crystal & symmetry & functional & remark & result \\
\hline
rhombohedral BiNaTe$_{2}$ & R-3m, no. 166 & r2SCAN+rVV10 & - & formation energy -0.64 eV/atom \\
tetragonal GaIn$_{2}$AlAs$_{4}$ & P-42m, no. 111 & B3LYP & - & calculated band gap 1.38 eV \\
tetragonal SnCuAg$_{2}$ & I-4m2, no. 119 & PBE & doubtful & mean Fermi velocity 9.006 10⁵ m/s \\
orthorhombic FeF$_{4}$ & P2$_{1}$2$_{1}$2, no. 18 & r2SCAN+U & - & magnetisation 0.00 T; lead of parallel spins over the best other order -3.9 meV per magnetic atom \\